According to r²SCAN, CaPtTeO6 [P312] (at 600 K) has a phonon frequency at 50% of cumulative κ_lat (grain size 100 nm) of 103 cm^-1 and a phonon frequency at 90% of cumulative κ_lat (grain size 100 nm) of 200 cm^-1.

According to r2SCAN+rVV10, YCl3·6H2O [#13] has an occupation n_4d per Y atom of 1.1, a band center ε_4d − E_VBM of occupied Y states of -2.77 eV, an occupation n_2p per O atom of 5.0, a band center ε_2p − E_VBM of occupied O states of -3.61 eV, an occupation n_1s per H atom of 0.4 and a band center ε_1s − E_VBM of occupied H states of -6.23 eV.

At the r²SCAN level, Sr3Ir4Ga4 [#217] shows a modulus of rigidity (G) of 45.5 GPa, a Young's modulus (Y) of 120 GPa, a Poisson's ratio ν of 0.32, a ρ_calc of 9.35 g/cm^3, a B of 109 GPa and an elastic anisotropy index Aᵁ of 0.01.

At the r²SCAN level, Ni2TeSe [R3m] shows an enthalpy of formation of -0.17 eV per atom.

At the HSE06 with spin–orbit coupling level, holes in CaTa2O6 [C2/m] shows a S (300 K, doping 1e+18 cm⁻³) of 636 μV/K, a S (300 K, doping 1e+19 cm⁻³) of 439 μV/K, a S (300 K, doping 1e+20 cm⁻³) of 249 μV/K and a S (300 K, doping 1e+21 cm⁻³) of 115 μV/K.

According to r2SCAN with HSE06 band edges, Sn replacing Ga in LiGaSi2O6 clinopyroxene [#15] (in the growth environment that most promotes this defect) (remark: The perfect crystal gains by a distortion that a defect or a carrier set off in another calculation, so it is probably unstable at 0 K, and these numbers are for the undistorted form) has a formation energy with the Fermi level at midgap of -0.01 eV.

According to rVV10, C8H12O4 [#2] (P = 2 GPa) has a frequency of the lowest Γ-point optical mode (negative values denote imaginary frequencies) of 95.58 cm^-1.

According to HSE, Ti7GeO16 [#47] has a total magnetic moment per atom of 0.00 μ_B/atom.

According to r²SCAN, Y2HfAlN [#123] has an EFG Vzz (Al) of -1.18 ×10²¹ V/m², an Al quadrupolar asymmetry parameter ηQ of 0.00, a magnitude of e²qQ/h at the Al site of 4.19 MHz, a max. NQR freq. (Al) of 1.26 MHz, an EFG Vzz (N) of -1.71 ×10²¹ V/m² and a N quadrupolar asymmetry parameter ηQ of 0.00.

At the r2SCAN+rVV10 level, La6BiSb5 [#12] shows an elastic stiffness constant C44 of 48.0 GPa, an elastic stiffness constant C55 of 47.8 GPa, an elastic stiffness constant C66 of 34.3 GPa, an elastic stiffness constant C15 of -19.0 GPa, an elastic stiffness constant C25 of 19.0 GPa and an elastic stiffness constant C35 of 0.0 GPa.

At the HSE level, ordered NbAs0.25P0.75 [#25] (ε_biax = -3% in the (001) plane) shows an average volume per atom of 15.6 Å³/atom.

At the r2SCAN+rVV10 level, K2CaHgCl6 [#146] shows a mean Bader charge on potassium atoms of 0.88 e, a mean Bader charge on calcium atoms of 1.59 e, a mean Bader charge on mercury atoms of 0.99 e and a mean Bader charge on chlorine atoms of -0.72 e.

According to r2SCAN and HSE06, Cr2VS4 [Cm] has a static relative permittivity of 14.9.

According to rVV10, ScHI2 [#160] (+4.5% [1-100]/[0001] shear strain) (remark: doubtful) has an effective mass of electrons of 1.07 m_0.

At the GGA-PBEsol level, pseudo-hollandite TlCr5Se8 (remark: doubtful: it relaxed to a cell whose proportions differ from the given one's by over 8%) shows a maximum local spin moment of 2.901 μB.

According to r²SCAN, BaFe2Ge2 [#139] has an average volume per atom of 21.7 Å³/atom.